Simulation summary

ScRhSn2 (Cmcm) was studied in r2SCAN meta-GGA, where its absorption of a small sphere in water (400 to 700 nm) equals 13 μm²/μm³ and its absorption of a small sphere in water (700 to 1350 nm) equals 5.2 μm²/μm³.

Zn$_4$TeSeCl$_4$ (C2/m) was studied in r²SCAN+D3(BJ), where its formation energy equals -0.91 eV per atom.

BaAu$_2$GeSeS$_3$ (P1) was studied in r²SCAN+rVV10, where its elastic constant (C24) equals -2.3 GPa, its elastic constant (C25) equals 0.3 GPa, its elastic constant (C26) equals 0.5 GPa, its elastic constant (C34) equals -3.0 GPa, its elastic constant (C35) equals -0.7 GPa and its elastic constant (C36) equals -1.1 GPa.

N-type carriers in Ga$_3$VO$_7$ (R3m) was studied in r²SCAN+SOC (remark: The electrons are so heavy that they may hop rather than move in bands, which the calculation assumes), where its Seebeck coefficient at 600 K (doping 1e+18 per cm³) equals -874 μV/K, its Seebeck coefficient at 600 K (doping 1e+19 per cm³) equals -676 μV/K, its Seebeck coefficient at 600 K (doping 1e+20 per cm³) equals -478 μV/K and its Seebeck coefficient at 600 K (doping 1e+21 per cm³) equals -278 μV/K.

Ta$_2$Pt$_3$S$_8$ (Pbam) was studied in HSE06 hybrid DFT, where its calculated least direct gap equals 1.31 eV.

Within r²SCAN+U, Na$_2$Co$_2$F$_7$ (C2/m) is found to have an energy above hull of 9 meV/atom and a density of 3.59 g/cm³.

Within HSE06 hybrid DFT, Se on P's site next to interstitial H in zinc-blende InP (F-43m) is found to have a binding energy (positive if they attract) (Fermi level at the valence band's top) of -0.41 eV, a binding energy (positive if they attract) (Fermi level at mid-gap) of -0.41 eV, a binding energy (positive if they attract) (Fermi level at the conduction band's bottom) of 0.59 eV and a binding energy (positive if they attract) (between neutral defects) of 0.65 eV.

NiSc$_2$GeO$_6$ (R3) was studied in r²SCAN+U shifted to the HSE06 gap, where its onset of direct absorption at 1 per μm equals 5.42 eV, its calculated onset above band gap equals 0.05 eV, its onset of direct absorption at 10 per μm equals 5.94 eV, its direct absorption at 589 nm equals 0.00 per μm and its efficiency of an ideal solar cell 0.5 μm thick by direct absorption equals 0.0 %.

Within r2SCAN meta-GGA, Na$_3$LaBi$_2$S$_6$ (C2/m) is found to have a bulk over shear modulus of 1.65, a longitudinal sound speed of 4.11 km/s, a transverse sound speed of 2.38 km/s, a mean sound speed of 2.64 km/s, a Debye temperature of 271 K and a minimum lattice thermal conductivity of 0.59 W/(m K).

Within r²SCAN with HSE06 band edges, a hydrogen interstitial in SrCa$_5$O$_6$ (C2/m) (defect formation energy minimized over growth conditions) is found to have a formation energy with Fermi level at valence band top (charge +1) of -1.12 eV and a formation energy with Fermi level at valence band top (charge -1) of 5.92 eV.

Within HSE06+SOC, n-type carriers in Bi$_2$O$_2$(TeO$_3$) (Aem2) is found to have a Seebeck coefficient at 600 K (doping 1e+18 per cm³) of -568 μV/K, a Seebeck coefficient at 600 K (doping 1e+19 per cm³) of -370 μV/K, a Seebeck coefficient at 600 K (doping 1e+20 per cm³) of -177 μV/K and a Seebeck coefficient at 600 K (doping 1e+21 per cm³) of -15 μV/K.

Within r²SCAN+rVV10, Y$_2$TaTe$_5$ (P$\bar{1}$) is found to have a calculated band gap of 0.00 eV.

Within r2SCAN meta-GGA, the (0001) facet of Bi$_2$NiGaO$_6$ (R3) (terminated by Ga over 3 O) is found to have a work function of 4.81 eV.

Within r2SCAN meta-GGA, gamma-barium metaphosphate (for T = 600 K) is found to have a frequency below which heat is carried (50%) of 70 cm-1.

Hafnium-site calcium complexed with hafnium-site silicon in monoclinic hafnium dioxide (P2$_1$/c) was studied in PBE0 (remark: some electrons of Ca_Hf–Si_Hf(-3) may be the host's own), where its binding energy (positive if they attract) (Ca_Hf(-2) + Si_Hf(-1) → Ca_Hf–Si_Hf(-3)) equals 0.21 eV.

Within r²SCAN+rVV10, ZnTiNb$_2$O$_8$ (P2) is found to have a volume of 10.9 Å³ per atom.

Zr4RuBi2 (I4/mcm) was studied in r2SCAN meta-GGA, where its field gradient Vzz (Zr) equals 4.84 ×10²¹ V/m², its field gradient's asymmetry (Zr) equals 0.08, its quadrupole coupling size (Zr) equals 20.6 MHz, its highest NQR line (Zr) equals 6.18 MHz, its field gradient Vzz (Ru) equals -2.50 ×10²¹ V/m² and its field gradient's asymmetry (Ru) equals 0.00.

LaAuSnS (R-3m) was studied in r²SCAN+rVV10, where its calculated band gap equals 0.00 eV.

Within r²SCAN+rVV10, NaBaAgSnSe$_4$ (I$\bar{4}$) is found to have a field gradient Vzz (Na) of 1.57 ×10²¹ V/m², a field gradient's asymmetry (Na) of 0.00, a quadrupole coupling size (Na) of 3.95 MHz, a highest NQR line (Na) of 1.97 MHz, a field gradient Vzz (Ag) of 12.9 ×10²¹ V/m² and a field gradient's asymmetry (Ag) of 0.00.

Within r2SCAN meta-GGA, the (011) surface of Er2Os (Pnma) is found to have a work function of 2.91 eV.

HgMnF6 (R-3) was studied in r²SCAN+U, where its sizes of spin moments (with spin-orbit coupling, Mn) equals 2.51 μB and its net spin moment (with spin-orbit coupling) equals 3.00 μB per formula unit.

Within r²SCAN+rVV10 shifted to the HSE06 gap, Rb$_2$CuBr$_3$ (Pnma) is found to have a refractive index at long wavelengths of 1.74, an electronic permittivity of 3.03, a refractive index at 589 nm of 1.78, a birefringence at long wavelengths of 0.028, a birefringence at 589 nm of 0.038 and a Abbe number of 30.

Within r2SCAN meta-GGA, YNi$_6$Sn$_6$ (Immm) is found to have a states at Fermi level with spin-orbit coupling of 0.38 per eV per atom.

KNa2PbF8 (P2/m) was studied in r2SCAN meta-GGA, where its volume equals 16.1 Å³ per atom.